* a-Zr18.18Al18.18O63.64 (at.%), silver atom occupying an aluminum site (AgAl), arithmetic mean over sites: HSE06 (remark: this method missed its lab check; a learned potential made the glass; only 3 of 6 sites gave a value) 0 → +1 charge transition level above the valence band top, atoms fixed in the relaxed structure of charge state 0 0.11 eV, vertical charge transition level below the CBM, charge 0 to +1 5.37 eV
* Fe4Sr4O11 (space group Cmmm, no. 65): Meep, on r2SCAN with the gap of HSE06 wire grid polarizer contrast ratio at 365 nm 17.1 dB, optical transmission through the wire-grid polarizer (WGP) at 365 nm 71 %
* RbCeMnO4 (space group Imma): r2SCAN+U energy above the hull (EAH) 264 meV atom⁻¹, mass density 5.11 g/cm^3
* RbK2GeSe3 (space group C2/m): r2SCAN+rVV10 magnitude of e²qQ/h at the Ge site 20.4 MHz, highest NQR transition frequency for Ge 3.39 MHz
* Co5V2Ta (space group I4/mmm, no. 139): r2SCAN maximum ρλ over the transport axes 17.9 ×10⁻¹⁶ Ω m², spin polarization of the current 72 %
* BaMg3C4O12 (space group R32, no. 155): r2SCAN specific heat capacity at constant volume cV (T = 298 K) 0.685 J g⁻¹ K⁻¹
* LiAgSiF6 (space group P-31c): r2SCAN density-of-states mass of conduction electrons 0.66 m_e, conduction-band effective DOS at room temperature 1.3e+19 cm⁻³, splitting between the lowest and second-lowest conduction bands 1.07 eV, valence-band hole effective mass 5.7 m_e, valence band DOS mass 26 m_e, effective density of states for holes at room temperature 3.4e+21 cm⁻³
* Au2NiSc8 (space group C2/m, no. 12): r2SCAN computed energy band gap 0.00 eV
* ZnCdMg2Se4 (space group I-42m, no. 121), (001) slab, terminated by half a layer of Mg over 2 Se: r2SCAN+rVV10 vertical relaxation of surface magnesium (negative towards the centre of the slab) -2.27 Å
* BaMn2O9P2 (space group C2, no. 5): r2SCAN+U O 2p electron count per atom (filled states) 5.1, mean energy of the filled oxygen 2p states measured from the valence band edge -3.44 eV
* Rh2Si (space group Pnma): vdW-DF-cx magnetic moment 0.00 μB/atom
* RaLi4N2 (space group I4_1/amd, no. 141): r2SCAN shifted to the HSE06 gap RI at 589 nm (polarization ⊥ c) 2.69, refractive index for 589 nm light polarised parallel to the c-axis 3.01